First-principles data

- tetragonal perovskite PbTiO3, temperature: 300, bands: hse06, carriers: holes, doping: 19: AMSET (r2SCAN's bands fitted to HSE06's, with spin-orbit coupling) p-type carrier mobility at 300 K computed with AMSET 43 cm²/Vs, hole drift mobility along the second-best axis at T = 300 K from AMSET 53 cm²/Vs, relative contribution of polar optical phonons to hole scattering in the pure crystal at 300 K 64 %, polar optical phonon scattering rate of holes in the pure crystal at 300 K 46.6 per ps, hole drift mobility μ computed using AMSET at a carrier density of 10¹⁹ cm⁻³ and 300 K 73 cm²/Vs, σ (p = 10¹⁹ cm⁻³, 300 K, AMSET) 117 S/cm
- CaBe2P2 (P-3m1), temperature: 300, carriers: holes, doping: 19: AMSET in r2SCAN p-type carrier mobility at 300 K computed with AMSET 207 cm²/Vs, thermoelectric power from AMSET for 10¹⁹ holes/cm³ at 300 K 236 uV/K